DFT results

Calculations on CuNa4I5 (space group Immm) with HSE06 yield a heat of formation of -1.20 eV atom⁻¹.
With MACE-MPA-0 (machine-learned potential), we obtain for Tl2IrAsO8 (space group Cmmm) a heat of formation of -0.91 eV atom⁻¹.
With PBEsol, we obtain for CsSc(SeO3)2 (space group Pnma) a heat of formation of -1.81 eV atom⁻¹.
Calculations on ScK2CsI6 (space group R3) with r²SCAN+rVV10 yield a heat of formation of -1.56 eV atom⁻¹.
With r2SCAN, we obtain for CuCo2Ge3 (space group Pnma) a heat of formation of -0.01 eV atom⁻¹.
Calculations on BiSbSeTe2 (space group C2) with PBEsol yield a heat of formation of -0.11 eV atom⁻¹.
Calculations on LaMg4Ba (space group F-43m) with HSE06 yield a heat of formation of -0.10 eV atom⁻¹.
Calculations on YLa2Sb3 (space group Immm) with r²SCAN+rVV10 yield a heat of formation of -1.47 eV atom⁻¹.
Calculations on CaSrBaLi4Si2N6 (space group C2) with r2SCAN yield a heat of formation of -1.04 eV atom⁻¹.
Calculations on Sm2CeNa3S6 (space group C2/m) with r2SCAN yield a heat of formation of -2.10 eV atom⁻¹.
With r2SCAN, we obtain for SnAg2SrO4 (space group P2/c) a heat of formation of -1.56 eV atom⁻¹.
With PET-OMAD-S+D3(BJ) (machine-learned potential), we obtain for RhAlK2SeS3 (space group Cm) (m/n superlattice, m = 1, n = 1) a heat of formation of -1.09 eV atom⁻¹.
With PBEsol, we obtain for Mg2Si2SbPAs2 (space group C2) a heat of formation of -0.24 eV atom⁻¹.
Calculations on Al8Ga3La3 (space group Immm) with r2SCAN yield a heat of formation of -0.44 eV atom⁻¹.
With r²SCAN+D3(BJ), we obtain for AlInSi2O6 (space group P312) a heat of formation of -2.09 eV atom⁻¹.
Calculations on CoSc2ZrO6 (space group Pcca) with r²SCAN+U yield a heat of formation of -3.35 eV atom⁻¹.
With HSE06, we obtain for U3K2Te4O18 (space group P-1) a heat of formation of -2.20 eV atom⁻¹.
With r2SCAN, we obtain for Rh2ZnGa2 (space group P4/mbm) a heat of formation of -0.55 eV atom⁻¹.
Calculations on C14H10BrNO2 (space group Cc) with r²SCAN+rVV10 yield a heat of formation of -0.12 eV atom⁻¹.
Calculations on C13H16AgClN2 (space group P-1) with r²SCAN+rVV10 yield a heat of formation of -0.09 eV atom⁻¹.
Calculations on TiNi3Al2 (space group P4/mmm) with PET-OMat-S (machine-learned potential) yield a heat of formation of -0.57 eV atom⁻¹.
With r2SCAN, we obtain for Al3Ta3Ti2 (space group Pmmm) a heat of formation of -0.28 eV atom⁻¹.
With LDA, we obtain for CuAg2Ca3 (space group Cmmm) a heat of formation of -0.22 eV atom⁻¹.
Calculations on Te4Sb3AsSe2 (space group Cm) with optPBE-vdW yield a heat of formation of -0.15 eV atom⁻¹.
With r²SCAN+rVV10, we obtain for W2ReS4Se2 (space group Cm) (remark: doubtful: it includes the strain energy of another functional's geometry) a heat of formation of -0.66 eV atom⁻¹.
Calculations on Al10Ni2NbTaTi2 (space group I4/mmm) with r2SCAN (remark: doubtful: it includes the strain energy of another functional's geometry) yield a heat of formation of -0.31 eV atom⁻¹.
With r2SCAN, we obtain for CaPd2GaSi (space group P4/nmm) a heat of formation of -0.79 eV atom⁻¹.
With PBEsol, we obtain for NiPdPt2Fe2 (space group P4mm) a heat of formation of -0.12 eV atom⁻¹.
With PET-OMat-S (machine-learned potential), we obtain for HgBe2CdSe4 (space group I-42m) a heat of formation of -0.53 eV atom⁻¹.
With r2SCAN, we obtain for MnCu2S3 (space group C2/m) a heat of formation of -0.50 eV atom⁻¹.
Calculations on C14H14N4O3S (space group P21) with r²SCAN+rVV10 yield a heat of formation of -0.23 eV atom⁻¹.
Calculations on Cu6PtPd12 (space group R-3) with r2SCAN yield a heat of formation of -0.07 eV atom⁻¹.